Computed values

PBEsol predicts that the potassium thallium gallium selenide K2TlGaSe6 (No. 8) (remark: doubtful: the cell and its end members may not have kept one structure) has a ΔE_mix vs. Cmc21 KTlSe3 and Cmc21 KGaSe3 of 63.80 meV atom⁻¹.